Simulation summary

Within r²SCAN, LuMg2 (space group I4/mmm) is found to have a total magnetic moment of 0.00 μB per formula unit.
C15 LuRh2 (space group Fd-3m, #227) was studied in rev-vdW-DF2, where its magnetic moment per formula unit equals 0.00 μB.
Within r²SCAN, Mn3RhS6 (space group R-3) is found to have a net moment of 0.00 μB/formula unit.
α′-CoFe was studied in HSE06, where its total magnetic moment per formula unit equals 4.99 μB.